Ca3 O8 Zn5 (P3m1, No. 156) by r²SCAN+rVV10 → calculated band gap 1.45 eV
Al6 Ir1 Sr1 (P4/mmm, No. 123) by r²SCAN (remark: metallic, and in good metals electrons carry most of the heat) → bulk over shear modulus 1.73, longitudinal sound speed 5.66 km/s, transverse sound speed 3.24 km/s, mean sound speed 3.60 km/s, Debye temperature 396 K, minimum lattice thermal conductivity 0.92 W/(m K)
C3H5KN2O5 (Pnnm, No. 58) by r²SCAN+rVV10 → vibrational free energy (50 K) 178 meV/atom, vibrational free energy (100 K) 176 meV/atom, vibrational free energy (200 K) 168 meV/atom, vibrational free energy (298 K) 156 meV/atom, vibrational free energy (600 K) 93 meV/atom, vibrational free energy (1000 K) -32 meV/atom
ordered HgS0.5Te0.5 (Pmc2_1, No. 26) by SevenNet-l3i5 (machine-learned potential) → formation energy -0.12 eV/atom
amorphous Hf65Al27Si8 oxide by r²SCAN+rVV10 (remark: a learned potential made the glass; this method failed its lab check; its conductivities tend to be low) → Allen-Feldman thermal conductivity (100 K) 0.381 W/(m K), Allen-Feldman thermal conductivity (150 K) 0.540 W/(m K), Allen-Feldman thermal conductivity (200 K) 0.665 W/(m K), Allen-Feldman thermal conductivity (250 K) 0.758 W/(m K), Allen-Feldman thermal conductivity (400 K) 0.915 W/(m K), Allen-Feldman thermal conductivity (500 K) 0.965 W/(m K)
As2 Cd1 Sn1 (I-42d, No. 122) by HSE06 → calculated band gap with spin-orbit coupling 0.19 eV [observed: band gap 0.26 eV (chalcopyrite)]
O3 Se1 Zn1 (Pbca, No. 61) by r²SCAN → thermal pressure at 300 K (a) 2.8 MPa/K, thermal pressure at 300 K (b) 1.7 MPa/K, thermal pressure at 300 K (c) 1.2 MPa/K
Rb2 Sn1 Te4 Zn1 (I-42m, No. 121) by r²SCAN+rVV10 → shear modulus 13 GPa, Young's modulus 33 GPa